Simulation summary

Crystal	Symmetry	Method	Volume [Å³ per atom]
rhombohedral NaCo5O8	#166	DFT-PBE	9.9
monoclinic Ni4Fe4Ge3O16	#6	DFT-r2SCAN	10.3
cubic Cs2KSb	#216	DFT-r2SCAN	44.9
cubic ZrNb7	#229	DFT-r2SCAN	18.5